Computed values

Task: estimate the r²SCAN result for MgSi (Cmcm, no. 63).
Answer: electronic density of states at the Fermi level N(EF) 0.28 per eV per atom

Q: What does r²SCAN give for CaSc2Pd3 (P4/mmm)?
A: The electronic density of states at the Fermi level N(EF) is 0.57 per eV per atom.

Q: What does r²SCAN give for GaZn2Ag (R3m, no. 160)?
A: The electronic density of states at the Fermi level N(EF) is 0.28 per eV per atom.

Task: estimate the r²SCAN result for Ni4CuAl5 (P4/mmm).
Answer: electronic density of states at the Fermi level N(EF) 0.34 per eV per atom

Task: estimate the r²SCAN result for Zr2PaLi3Se6 (C2/m, no. 12).
Answer: electronic density of states at the Fermi level N(EF) 0.23 per eV per atom

Task: estimate the r²SCAN result for Ti2ON (P4/mmm, no. 123).
Answer: electronic density of states at the Fermi level N(EF) 0.52 per eV per atom

Q: What does r²SCAN give for Cu4Pd7Mg (P-1, no. 2)?
A: The electronic density of states at the Fermi level N(EF) is 0.37 per eV per atom.

Q: What does r²SCAN give for CoSnAs (Pmn21)?
A: The electronic density of states at the Fermi level N(EF) is 0.58 per eV per atom.

Task: estimate the r²SCAN result for Sc2Gd2Ge2C (I4/mmm, no. 139).
Answer: electronic density of states at the Fermi level N(EF) 0.069 per eV per atom

Task: estimate the r²SCAN result for CoDy2Ge2 (C2/m, no. 12).
Answer: electronic density of states at the Fermi level N(EF) 0.47 per eV per atom

Task: estimate the r²SCAN result for Hf3Ge2P (Immm).
Answer: electronic density of states at the Fermi level N(EF) 0.33 per eV per atom

Task: estimate the r²SCAN result for Zn2Ni8As (Immm, no. 71).
Answer: electronic density of states at the Fermi level N(EF) 0.75 per eV per atom